First-principles data

## rhombohedral CaRh6Se8 (#148)
r2SCAN results
ωp: 1.73 eV
square root of the mean-square Fermi velocity: 2.08 ×10⁵ m/s
figure of merit ρ0λ: 36.4 ×10⁻¹⁶ Ω m²
smallest intraband plasma frequency: 1.52 eV
highest plasma frequency ωp in any direction: 1.83 eV
figure of merit ρλ along the optimal transport axis: 34.0 ×10⁻¹⁶ Ω m²

## tetragonal BaGa5Ti3 (#123)
r2SCAN results
enthalpy of formation: -0.4 eV atom⁻¹

## orthorhombic Rb2SSe3U (#71)
r2SCAN+rVV10 shifted to the HSE06 gap results
na(589 nm): 1.73
refractive index along the b axis at 589 nm: 1.96
index of refraction for c-polarized light (589 nm): 2.56

## amorphous Si56Al39Ti5 oxide
r2SCAN results
remark: a learned potential made the glass
calculated band gap including tail states: 3.547 eV